Simulation summary

DFT-r2SCAN gives BaNd$_{2}$ZnO$_{5}$ (space group I4/mcm) (at 300 K) a phonon frequency below which 50% of the heat is carried for a grain size of 100 nm of 72 cm^-1 and a phonon frequency below which 90% of the heat is carried for a grain size of 100 nm of 244 cm^-1. DFT-r2SCAN predicts that Ca$_{6}$Sn$_{2}$P (space group P$\bar{6}$2m) has a total spin magnetic moment with spin-orbit coupling of 1.11 μB per formula unit. DFT-r2SCAN gives KMgP3O9 (space group P-6c2) an effective mass of electrons of 0.54 m_e. DFT-PBEsol predicts that SrMg$_{6}$In$_{4}$ (space group P$\bar{6}$m2) has a mean atomic volume of 24.9 Å3/atom. DFT-r2SCAN gives Sr2Pt3SnGe4 (space group P-4m2) a ρλ figure of merit along the worst transport axis of 41.5 ×10⁻¹⁶ Ω m². DFT-r2SCAN predicts that Mg$_{3}$TiNi$_{2}$ (space group Fd$\bar{3}$m) has an average Bader volume per Mg atom of 7.8 Å^3, an average Bader volume per Ti atom of 12.0 Å^3 and an average Bader volume per Ni atom of 30.6 Å^3. DFT-r2SCAN gives TaVP (space group P$\bar{6}$2m) a ρλ figure of merit along the worst transport axis of 37.5 ×10⁻¹⁶ Ω m². DFT-r2SCAN gives Nb$_{3}$Co$_{8}$Pt (space group P3m1) (at 3 GPa) a theoretical VBM–CBM gap of 0.00 eV. r2SCAN+rVV10 predicts that amorphous Ti77Ta13Bi5Ga5 oxide (remark: a learned potential made the glass) has a dens. of 4.928 g cm⁻³, a Young's modulus of 110.027 GPa, a mean cation coordination number of 5.595, an average nearest-neighbor bond length of 1.961 Å and a ΔE$_{f}$ of -3.116 eV/atom. DFT-r2SCAN gives Cu$_{2}$MgSiSeTe$_{3}$ (space group Cm) a crystallographic density D$_{x}$ of 5.074 g cm⁻³, an average nearest-neighbour interatomic distance of 2.471 Å, a lattice parameter a of 8.514 Å, a length of lattice vector b of 8.529 Å, a lattice constant c of 7.134 Å and a conventional unit-cell parameter β of 125.9 degrees. r2SCAN+SOC gives holes in PtSeO3 (space group P21/m) a Seebeck coefficient at 300 K and a carrier concentration of 1e+18 cm⁻³ of 666 uV/K, a Seebeck coefficient at 300 K and a carrier concentration of 1e+19 cm⁻³ of 469 uV/K, a Seebeck coefficient at 300 K and a carrier concentration of 1e+20 cm⁻³ of 280 uV/K and a Seebeck coefficient at 300 K and a carrier concentration of 1e+21 cm⁻³ of 125 uV/K. DFT-PBEsol predicts that Ga$_{3}$In$_{2}$As$_{4}$Sb (space group Imm2) has a softest optical mode frequency at q = 0 (negative if unstable) of 34.83 cm^-1. DFT-r2SCAN gives the MgHfZn$_{4}$ (0001) surface (space group P6/mmm) (terminated by a half-occupied layer of Mg, with 2 Zn beneath) a shift of the outer Mg atoms toward the vacuum, relative to the slab midplane of -0.22 Å. DFT-r2SCAN predicts that antifluorite Mg2Ge (space group Fm-3m) has a lattice parameter a of 6.355 Å, a crystallographic density D$_{x}$ of 3.138 g cm⁻³, an average nearest-neighbour interatomic distance of 2.752 Å and a shortest Mg–X distance (X any atom) of 2.752 Å. When it is measured, a = 6.38 Å (antifluorite, 298 K) and the density is 3.09 g/cm³ (cubic). DFT (LDA) predicts that Ba$_{2}$AuP (space group I4/mmm) has a theoretical VBM–CBM gap of 0.50 eV. r2SCAN+U predicts that Bi$_{2}$NiTeO$_{8}$ (space group Cmmm) has a C$_{11}$ of 285 GPa, a C$_{12}$ of 17.4 GPa, a C$_{13}$ of 166 GPa, a C$_{22}$ of 318 GPa, a C$_{23}$ of 66.3 GPa and a C$_{33}$ of 273 GPa. r2SCAN+rVV10 predicts that RbNaCd2Cl6 (space group C2/c) has a mean atomic volume of 30.6 Å3/atom. r2SCAN+rVV10 gives (O$_{2}$)ZrF$_{5}$ (space group Cmmm) a dE_g/dP of 108 meV/GPa, a theoretical hydrostatic deformation potential of the gap (dE_g/dlnV) of -4.63 eV, a theoretical hydrostatic deformation potential of the lowest direct gap (dE/d ln V) of -4.51 eV, a volume dependence of the magnetic moment, ∂ln m/∂ln V of 2.06 and a bulk modulus −V(∂P/∂V) of 42.7 GPa. HSE06+D3(BJ) gives C17H10N5O8Se4 (space group P-1) (remark: doubtful: the cell isn't fully relaxed) a theoretical lowest direct band-gap energy E$_{dir}$ of 1.284 eV, a directional harmonic mean hole mass ⟨1/m$_{h}$*⟩⁻¹ of 2.843 m_e, a G$_{Hill}$ of 5.55 GPa, a polycrystalline Young's modulus (Hill) of 14.73 GPa and a ν$_{H}$ of 0.326. DFT-r2SCAN gives Y$_{4}$PdS$_{3}$ (space group Cmmm) a C$_{44}$ of 36.2 GPa, a C$_{55}$ of 75.8 GPa and a C$_{66}$ of 31.3 GPa. DFT-r2SCAN predicts that Gd(SO4)Cl (space group P21/c) has an AFM ordering temperature (T$_{N}$) of 0.90 K, a T$_{MFA}$ of 1.4 K, a Weiss temperature of -0.70 K, a spin-wave bandwidth of 0.14 meV, a maximum spin-wave velocity of 0.039 km/s and a magnon velocity (minimum) of 0.02 km/s. SCAN predicts that YScGa (space group P4/nmm) has a formation energy from the elements of -0.55 eV/atom. DFT-HSE06 predicts that a pair made of O-site Cl and Al-site Ga in corundum (Al$_{2}$O$_{3}$) has a binding energy of the complex for (Cl$_\text{O}$-Ga$_\text{Al}$)$^{2+}$ from Cl$_\text{O}^{+}$ + Ga$_\text{Al}^{+}$ (isolated defects minus complex) of 0.02 eV and a binding energy of the complex for (Cl$_\text{O}$-Ga$_\text{Al}$)$^{+}$ from Cl$_\text{O}^{+}$ + Ga$_\text{Al}^{0}$ (isolated defects minus complex) of 0.15 eV. DFT-r2SCAN gives Ba(BF$_{4}$)$_{2}$ (space group Pnn2) a formation energy from the elements of -3.44 eV/atom. r2SCAN+SOC predicts that hole-type charge carriers in Ba$_{2}$Ge (space group Pnma) (remark: The undoped crystal's own electrons and holes change the coefficient by 10 μV/K or more up to 10¹⁸ per cm³ at 300 K, up to 10¹⁹ at 600 K and up to 10²⁰ at 900 K, and the second set's often at heavier doping and lower temperature too. Those values, of which some even have their sign reversed, hang on the gap, and on giving electrons and holes the same relaxation time. r2SCAN usually makes a gap too narrow. HSE06 gives these bands a gap of 0.33 eV) has a Seebeck coefficient at 600 K and a carrier concentration of 1e+19 cm⁻³ of 210 uV/K, a Seebeck coefficient at 600 K and a carrier concentration of 1e+20 cm⁻³ of 181 uV/K and a Seebeck coefficient at 600 K and a carrier concentration of 1e+21 cm⁻³ of 101 uV/K. DFT-r2SCAN gives ZrTi$_{2}$AuO (space group P4/mmm) an electric field gradient V$_{zz}$ at Zr of 2.16 ×10²¹ V/m², a η$_{Q}$(Zr) of 0.00, a Zr quadrupolar coupling constant C$_{Q}$ (absolute value) of 9.18 MHz, a highest nuclear quadrupole resonance frequency of zirconium of 2.75 MHz, an electric field gradient V$_{zz}$ at Ti of -1.36 ×10²¹ V/m² and a η$_{Q}$(Ti) of 0.55. r2SCAN+rVV10 with HSE06 band edges gives a Ti$_{3}$Se$_{4}$(11$\bar{2}$0) (P6$_{3}$/m)/Cs$_{2}$Se$_{3}$(110) (Cmc2$_{1}$) Schottky contact (remark: this method failed a lab check: a barrier's change between two metals on one substrate) an n-SBH of 0.66 eV and a p-SBH of 0.97 eV. AM05 gives Bi4Se3O4 (space group Amm2) (remark: doubtful: it includes the strain energy of another functional's geometry) a formation energy from the elements of -0.83 eV/atom. r2SCAN+U+rVV10 predicts that Cs$_{2}$CuMnI$_{6}$ (space group I4/mmm) has a N$_{v}$ at 300 K of 4.8e+19 cm⁻³, a splitting between the top valence band and the next same-spin band of 0.01 eV and an E$_{VBM}$ − E$_{VBM}$(opposite spin) of 0.03 eV. DFT-PBEsol gives Hf$_{2}$PtH$_{2}$ (space group I4/mmm) a bulk modulus K of 170 GPa. DFT-r2SCAN predicts that Y$_{2}$Zr$_{2}$O$_{5}$S$_{2}$ (space group I4/mmm) has an effective mass of electrons of 0.80 m_e. r2SCAN+rVV10 gives BaBiAs$_{2}$ (space group C2/m) a density of states at the Fermi level with spin-orbit coupling of 0.13 per eV per atom.